Computed values

r²SCAN+D3(BJ) predicts that BN (Fm-3m) has a relative energy vs. the sphalerite-type polymorph of 1865 meV per atom. Stillinger-Weber (force field) gives wurtzite zinc monosulfide (started as wurtzite) a relative energy vs. the sphalerite-type polymorph of 0.00 meV per atom.